First-principles data

MgZn4Be3Te8 in P-4 by HSEsol => total spin moment per formula unit 0.00 μB
Cr6N2AsP in I-42m by HSE12 (remark: another spin order may be lower) => total magnetic moment per formula unit 7.76 μB
LiYNiSn in F-43m by r2SCAN+rVV10 => total moment μ_tot 0.00 μB per formula unit
AmP in Fm-3m by DFT (LDA) => net moment 5.98 μB/formula unit
VCr2Rh5 in I4/mmm by DFT (PBEsol) => magnetic moment 1.75 μB per formula unit
MnFePd6 in P4/mmm by WC => net magnetic moment 8.63 μB/formula unit
PbSn3Se2S2 in Pm by rev-vdW-DF2 => magnetic moment per formula unit 0.00 μB
tetragonal double perovskite strontium zinc tungstate by DFT (r2SCAN) => net moment 0.00 μB/formula unit
DyFeO3 (dysprosium orthoferrite) in R3c by DFT (r2SCAN) (remark: 4f moments left out) => magnetic moment 0.00 μB/formula unit
Y2Ta3Si4 in Pnma by DFT (r2SCAN) => total spin moment per formula unit 0.00 μB
GdAu2 in Fddd by DFT (r2SCAN) => net moment 0.00 μB/formula unit
Ti3CdN in Pm-3m by DFT (r2SCAN) => net magnetic moment 0.00 μB/formula unit
Li3V2CrO6 in C2/m by PBE+U => magnetic moment per formula unit 0.00 μB
FeSN in Pmn21 by DFT (r2SCAN) (remark: another spin order may be lower) => magnetic moment 0.89 μB/formula unit
Ca3CoNi8 in R-3m by DFT (r2SCAN) => magnetic moment 4.47 μB per formula unit
K4Ba2Y2Se6IBr in Pm by DFT (r2SCAN) => net magnetic moment 0.00 μB/formula unit